Simulation summary

| formula | space group | case | theory | remark | result |
|---|---|---|---|---|---|
| Cu3Au-type Pt3Sn | - | +3.6% shear strain between [110] and [001] | DFT-HSE06 | - | DOS near EF (about ±0.2 eV) 0.220 states/eV per atom; average Fermi velocity 3.814 10⁵ m/s; energy difference ΔE with respect to the unstrained lattice 6.029 meV per atom; shear stress τ 3.291 GPa |
| As1 Cu1 Se4 | #12 | +5.4% shear strain between [100] and [010] | BEEF-vdW | - | DOS near EF (about ±0.2 eV) 0.532 states/eV per atom |
| Ge2 Ir2 U1 | #139 | +3% biaxial strain in the (001) plane, other dimensions held | HSEsol | not the ground state | DOS near EF (about ±0.2 eV) 0.418 states/eV per atom; spin polarisation in the vicinity of the Fermi level 27.79 %; maximum spin magnetic moment on a single atom 2.199 μB |
| S1 Se3 Sn3 Te2 | #156 | - | rVV10 | - | DOS near EF (about ±0.2 eV) 0.365 states/eV per atom; G_VRH 10.83 GPa; Young's modulus (Voigt–Reuss–Hill average) 29.12 GPa; elastic stiffness constant C11 63.46 GPa; elastic stiffness constant C12 28.48 GPa; elastic stiffness constant C13 22.10 GPa |
| Ge1 Ru3 Si2 Ta3 | #189 | - | r2SCAN+SOC | - | DOS near EF (about ±0.2 eV) 0.577 states/eV per atom |
| A15 Nb3Si | Pm-3n | - | r2SCAN+rVV10 | - | DOS near EF (about ±0.2 eV) 1.240 states/eV per atom |
| C2 V2 Zr1 | #166 | - | r2SCAN-L | - | DOS near EF (about ±0.2 eV) 0.422 states/eV per atom |
| Pt2 Ta1 | #63 | +3% shear strain between [001] and [100] | DFT-PBEsol | - | DOS near EF (about ±0.2 eV) 0.439 states/eV per atom; energy difference ΔE with respect to the unstrained lattice 4.747 meV per atom; shear stress τ 3.247 GPa |